Computed values

When orthorhombic Sn3PbO8 in Cmmm is calculated with PBEsol, the conventional cell volume (24 atoms) is 304.3 Å³.
We ran r2SCAN+rVV10 on monoclinic Zn(OH)2·H2O in P21 and found that its conventional cell volume (16 atoms) is 117.6 Å³.
We ran HSE06 on tetragonal CoRh4 in I4/m and found that its conventional cell volume (Z = 2) is 134.7 Å³ and its volume per atom is 13.47 Å³.
When rhombohedral Y6N in R-3 is calculated with r2SCAN, the conventional cell volume (hexagonal axes) is 595.6 Å³ and the number of atoms in the cell is 21.
We ran LAK on hexagonal Zr4ZnC2Bi in P-6m2 and found that its conventional cell volume is 149.0 Å³ and its number of atoms in the cell is 8.
When rhombohedral ordered Al0.8Ga0.2N in R-3m is calculated with r2SCAN, the conventional cell volume (hexagonal axes) is 253.9 Å³ and the number of atoms in the cell is 30.
We ran r2SCAN+rVV10 on kesterite-type ZnCu2GeTe4 and found that its conventional cell volume is 428.0 Å³, its number of atoms in the cell is 16 and its volume per atom is 26.75 Å³.
We ran PET-OMat-S (machine-learned potential) on orthorhombic PtNb in Pmma and found that its conventional cell volume (Z = 2) is 66.32 Å³ and its volume per atom is 16.58 Å³.
We ran r2SCAN on tetragonal ordered YIn0.5Ga0.5 in P4/mmm and found that its conventional cell volume is 98.08 Å³ and its number of atoms in the cell is 4.
We ran HSE06+D3 on monoclinic Al2In2SSe3 in Cm and found that its conventional cell volume is 427.5 Å³ and its number of formula units Z is 2.
When tetragonal Sn2BeMgAs4 in I-4 is calculated with HSE06, the conventional cell volume (Z = 2) is 394.6 Å³.
We ran PBEsol on Hf2V in C2/m and found that its conventional cell volume (Z = 4) is 223.0 Å³.
When hexagonal MoNbN2Cl2 in P-6m2 is calculated with PBE+D3(BJ), the conventional cell volume (6 atoms) is 87.45 Å³.
We ran r2SCAN+U on tetragonal WHfRa2O6 in I4/mmm and found that its conventional cell volume is 291.8 Å³ and its number of formula units Z is 2.
We ran PBE+rVV10L on simple cubic As and found that its conventional cell volume (1 atom) is 20.14 Å³ and its volume per atom is 20.14 Å³.
When orthorhombic Ag3PF8 in C222 is calculated with r2SCAN+rVV10, the conventional cell volume (Z = 2) is 358.8 Å³.